Simulation summary

Ag<sub>2</sub>InAsS<sub>4</sub> [P1] by r²SCAN -> static dielectric constant 18
AgPt<sub>2</sub>Se<sub>4</sub> [P2/m] by r²SCAN -> electron effective mass 0.22 m_e
BaSi4O9 [P321], As on Si's site, site 1a at 0 0 0 by HSE -> transition level above valence band (+1/-1) 3.88 eV, transition level below conduction band (+1/-1) 2.57 eV
AgScP2S6 [P-31c] by r²SCAN+rVV10 -> thermal pressure at 300 K (a) 1.9 MPa/K, thermal pressure at 300 K (b) 1.9 MPa/K, thermal pressure at 300 K (c) 0.91 MPa/K